First-principles data

Crystal; Space group; Functional; Remark; Result
Pt2ZnIn2; P-3m1, trigonal; DFT (r2SCAN); -; "number of electrons in occupied 5p states per In atom 2.2; occupied In 5p band center relative to the Fermi level -3.75 eV"
amorphous W-B-Hf (40 at.% B and 8 at.% Hf, balance W); -; DFT (r2SCAN); a learned potential made the glass; mass density (ρ) 15.1 g/cm^3